r2SCANh gives orthorhombic Rb2TaNiSe4 (Fddd) a unit cell volume (Z = 8) of 2011 Å³ and a volume per atom of 31.42 Å³.
DFT-r2SCAN gives tetragonal Ca2Rh4InSb3 (P-4m2) a unit cell volume of 210.1 Å³ and a number of atoms in the cell of 10.
DFT-r2SCAN gives monoclinic Sr2Bi2O2S3 (C2/m) a unit cell volume of 411.8 Å³, a number of formula units Z of 2 and a volume per atom of 22.88 Å³.
r2SCAN+rVV10 predicts that orthorhombic Y2Ge (Cmcm) has a unit cell volume (Z = 4) of 315.2 Å³.
GFN1-xTB (tight binding) gives Al4PAs3 (Pmm2) a unit cell volume of 172.3 Å³ and a number of formula units Z of 1.
PET-OMat-S (machine-learned potential) predicts that orthorhombic ZrTiSi4 (F222) has a unit cell volume (24 atoms) of 372.7 Å³.
DFT-PBEsol predicts that tetragonal Nb2MoRu9 (P4/mmm) has a unit cell volume of 171.0 Å³ and a number of formula units Z of 1.
DFT-PBE gives rhombohedral LaGa2BO6 (R32) a unit cell volume (hexagonal axes, Z = 3) of 335.1 Å³.
DFT-r2SCAN gives tetragonal Nb4VRh5 (P4/mmm) a unit cell volume (10 atoms) of 152.0 Å³.
optB88-vdW gives tetragonal ZrAgAl2 (P4/mmm) a unit cell volume of 72.31 Å³, a number of formula units Z of 1 and a volume per atom of 18.08 Å³.
DFT (LDA) predicts that rhombohedral CdSeO3 (R-3c) has a unit cell volume (hexagonal axes) of 417.7 Å³ and a number of atoms in the cell of 30.
MACE-MPA-0 (machine-learned potential) predicts that orthorhombic Cu3Ag (Pmmn) has a unit cell volume of 108.8 Å³ and a number of atoms in the cell of 8.
DFT-PBEsol predicts that rhombohedral TiMoRuCo3 (R3m) has a unit cell volume (hexagonal axes) of 223.3 Å³ and a number of atoms in the cell of 18.
DFT-PBEsol predicts that orthorhombic CoBiSe (Pmn21) has a unit cell volume (6 atoms) of 115.2 Å³.
DFT-PBEsol gives cubic BaCaHf2O6 (Fm-3m) a unit cell volume of 555.8 Å³ and a number of atoms in the cell of 40.
PET-OMAD-S (machine-learned potential) gives trigonal Ca2RuZn6 (P-3m1) a unit cell volume of 157.2 Å³ and a number of formula units Z of 1.
rev-vdW-DF2 predicts that WMoS2Te2 (P-6m2) has a unit cell volume of 127.8 Å³ and a number of formula units Z of 1.
DFT-r2SCAN predicts that cubic Ce3GaN (Pm-3m) (remark: doubtful) has a unit cell volume of 117.1 Å³, a number of atoms in the cell of 5 and a volume per atom of 23.41 Å³.
PET-OMat-S (machine-learned potential) gives diamond-cubic Ge a unit cell volume (8 atoms) of 191.9 Å³ and a volume per atom of 23.99 Å³.
rev-vdW-DF2 gives hexagonal In2PBr (P-6m2) a unit cell volume (Z = 2) of 285.0 Å³ and a volume per atom of 35.63 Å³.
DFT-r2SCAN predicts that orthorhombic Hf2Rh5Ir (Pbam) has a unit cell volume of 241.1 Å³ and a number of formula units Z of 2.
rVV10 gives trigonal Pb2ZnI6 (P-31m) a unit cell volume (9 atoms) of 362.0 Å³ and a volume per atom of 40.22 Å³.
SCAN gives trigonal BaGa2H2 (P-3m1) a unit cell volume (5 atoms) of 88.05 Å³ and a volume per atom of 17.61 Å³.
DFT-PBEsol gives monoclinic CaCdC4N4S4 (C2) a unit cell volume (Z = 2) of 538.3 Å³.